DFT results

TaN(10-10) (P-62m)/orthorhombic CaZrO3(001), coincidence cell 2 was studied in r2SCAN+rVV10, where its d_min (film–substrate) equals 1.92 Å. Within r2SCAN+rVV10, Fm-3m Cu(111) on I-42d AgInTe2(001), fit 3 is found to have a d_min (film–substrate) of 2.46 Å and a dipole potential step across the interface of -0.611 eV. cubic Ta(100)/orthorhombic Y3TaO7(010) was studied in r2SCAN+rVV10, where its d_min (film–substrate) equals 2.12 Å and its dipole potential step across the interface equals 0.431 eV. Within r2SCAN+rVV10, W(111) (Im-3m)/rhombohedral Cr2O3(0001) is found to have a d_min (film–substrate) of 1.98 Å and a dipole potential step across the interface of 0.88 eV. Within r2SCAN+rVV10, trigonal PdTe2(0001)/cubic HfO2(111) is found to have a d_min (film–substrate) of 3.13 Å and a dipole potential step across the interface of 0.0715 eV. cubic Au(100)/tetragonal Cu2CdSnS4(001) was studied in r2SCAN+rVV10, where its d_min (film–substrate) equals 2.67 Å and its dipole potential step across the interface equals 0.55 eV. tetragonal Mo3B2(201)/cubic SrZrO3(110) was studied in r2SCAN+rVV10, where its d_min (film–substrate) equals 2.11 Å and its dipole potential step across the interface equals 1.75 eV. Cmcm FeAl6(100) on Pm-3m Na3OCl(110) was studied in r2SCAN+rVV10, where its d_min (film–substrate) equals 1.82 Å and its dipole potential step across the interface equals 3.75 eV. Within r2SCAN+rVV10, Fm-3m Al(100) on P63/m Ba4Ta2O9(10-12), fit 2 is found to have a d_min (film–substrate) of 1.78 Å and a dipole potential step across the interface of 2.52 eV. Fm-3m Co(111) on R-3m BaGeF6(11-20) was studied in r2SCAN+rVV10, where its d_min (film–substrate) equals 2.45 Å and its dipole potential step across the interface equals 0.67 eV. Within r2SCAN+rVV10, cubic HfIr3(100)/cubic PbSe(100) is found to have a d_min (film–substrate) of 2.50 Å and a dipole potential step across the interface of 0.742 eV. Within r2SCAN+rVV10, tetragonal CoSn2(110)/tetragonal BiOF(001) is found to have a d_min (film–substrate) of 2.35 Å and a dipole potential step across the interface of 0.66 eV. Within r2SCAN+rVV10, SiO2(110) (I-42d)/tetragonal TeO2(110), coincidence cell 3 is found to have a d_min (film–substrate) of 1.63 Å. Within r2SCAN+rVV10, rhombohedral Ti8C5(0001)/cubic BaS(100) is found to have a d_min (film–substrate) of 2.48 Å and a dipole potential step across the interface of 2.79 eV. Within r2SCAN+rVV10, cubic CoS2(100)/cubic BN(100) is found to have a d_min (film–substrate) of 1.85 Å and a dipole potential step across the interface of 0.16 eV. Within r2SCAN+rVV10, hexagonal LiPd(0001)/trigonal Ge2Sb2Te5(0001) is found to have a d_min (film–substrate) of 2.63 Å and a dipole potential step across the interface of 0.67 eV. Within r2SCAN+rVV10, hexagonal YSF(10-10)/cubic PbTiO3(110) is found to have a d_min (film–substrate) of 1.96 Å and a dipole potential step across the interface of 2.24 eV. cubic Co2FeAl(111)/rhombohedral CdCl2(0001) was studied in r2SCAN+rVV10, where its d_min (film–substrate) equals 2.33 Å and its dipole potential step across the interface equals -0.0878 eV. Within r2SCAN+rVV10, orthorhombic Ru5Si3(010)/cubic BaZrO3(100) is found to have a d_min (film–substrate) of 1.77 Å and a dipole potential step across the interface of 1.29 eV. Within r2SCAN+rVV10, Pnma NiSi(111) on P-3m1 HfS2(0001) is found to have a d_min (film–substrate) of 2.15 Å and a dipole potential step across the interface of -0.71 eV. cubic FeCo(110)/tetragonal AlInAs2(100) [zincblende (110)] was studied in r2SCAN+rVV10, where its d_min (film–substrate) equals 2.36 Å and its dipole potential step across the interface equals 0.57 eV. Within r2SCAN+rVV10, tetragonal CuAl2(110)/rhombohedral GaGeTe(0001) is found to have a d_min (film–substrate) of 2.80 Å and a dipole potential step across the interface of 0.28 eV. orthorhombic WP2(010)/tetragonal CuGaS2(101) was studied in r2SCAN+rVV10, where its d_min (film–substrate) equals 2.17 Å and its dipole potential step across the interface equals 0.26 eV. R-3m PtCoO2(11-20) on C2/c Y2SiO5(10-1) was studied in r2SCAN+rVV10, where its d_min (film–substrate) equals 1.96 Å and its dipole potential step across the interface equals 0.0390 eV.